Calculated properties

Formula	Space group	Theory	Result
MgZrS2	P63/mmc	MACE-MPA-0+D3(BJ) (machine-learned potential)	cell volume V (Z = 2) 136.1 Å³
orthorhombic Mg2MnGa3 intermetallic	Cmcm	DFT-r2SCAN	cell volume V (Z = 4) 406.1 Å³
rock-salt TiN	Fm-3m	r²SCAN, at 300 K with vibrations	cell volume V (8 atoms) 76.64 Å³
LiCa2PSe	P4/mmm	vdW-DF	cell volume V (5 atoms) 135.5 Å³; volume per atom 27.10 Å³